Simulation summary

Formula, Symmetry, Theory, Result
Nb6CN5, P-31m, rSCAN, cell volume (Z = 1) 128.1 Å³
cadmium mercury zinc sulfide (CdHgZn2S4), R3m, r2SCAN+D3(BJ), cell volume (hexagonal axes) 531.7 Å³; number of formula units Z 3